PBEsol+U predicts that BaSrZrTiO6 (F-43m) has a cell volume of 529.3 Å³, a number of formula units Z of 4 and a volume per atom of 13.23 Å³.